When substitutional Mg on the Sm site in rhombohedral samarium oxyfluoride (SmOF) (space group R-3m) is calculated with HSE06 (remark: further charges may be stable; 4f levels left out), the (0/-1) CTL above the VBM is 0.91 eV and the (0/-1) CTL below the CBM is 5.32 eV.
We ran r2SCAN+rVV10 on SnCa3Se4 (space group P4/mmm, #123) (300 K) and found that its phonon thermal conductivity (κph) is 4.3 W/(m·K), its lattice thermal conductivity κ_pure of isotopically pure material is 4.5 W/(m·K), its lattice thermal conductivity at a crystallite size of 100 nm is 3.5 W/(m·K), its phononic thermal diffusivity is 2.8 mm²/s, its constant-volume heat capacity is 1.52 MJ/(m³ K) and its heat-capacity-weighted anharmonic linewidth (% of frequency) is 2.4.
When ThRh2Cd (space group P4/mmm) is calculated with r2SCAN, the number of 4d electrons per cadmium atom in filled states is 9.9 and the DOS-weighted average of E − EF over occupied Cd 4d states is -9.74 eV.
We ran r2SCAN on Sc2Ru4Al3 (space group P-3m1) and found that its Vzz at the Sc nucleus is 2.02 ×10²¹ V/m², its asymmetry parameter η of the Sc EFG tensor is 0.01, its Sc NQCC (absolute value) is 10.7 MHz and its maximum scandium nuclear quadrupole resonance (NQR) frequency is 2.30 MHz.
When PtV2N (space group R-3m, #166) is calculated with r2SCAN, the intraband plasma frequency is 5.02 eV, the √⟨v_F²⟩ is 4.25 ×10⁵ m/s, the product of electrical resistivity ρ and carrier mean free path λ is 8.70 ×10⁻¹⁶ Ω m², the minimum plasma frequency is 2.99 eV, the largest principal plasma frequency is 5.77 eV and the resistivity–mean free path product along the best axis is 6.60 ×10⁻¹⁶ Ω m².
When the (1-11) facet of SnIn5Sb3Te (space group P1, #1) (3 In (out of 5 In) termination above SnSb3Te) is calculated with r2SCAN+rVV10, the work function is 4.5 eV.
We ran r2SCAN with spin–orbit coupling on conduction electrons in Mg2Ba2As3 (space group C2/m, #12) (remark: The undoped crystal's own electrons and holes change the coefficient by 10 μV/K or more up to 10¹⁸ per cm³ at 600 K and up to 10¹⁹ at 900 K, and the second set's often at heavier doping and lower temperature too. Those values hang on the gap, and on giving electrons and holes the same relaxation time. r2SCAN usually makes a gap too narrow) and found that its maximum S²σ/τ at 300 K is 8.6 ×10¹⁰ W/(m K² s) and its maximum S²σ/τ at 600 K is 13 ×10¹⁰ W/(m K² s).
When a dilute Li dopant in Ti3P-type Ta3Si is calculated with r2SCAN, the Si-site substitutional solution enthalpy of Li is 1.89 eV, the enthalpy of solution of Li substituting for Si at the solubility limit is 1.89 eV, the volume change per Li atom substituting for Si is -0.7 Å3 and the Eb(Li_Si–vacancy) is 0.10 eV.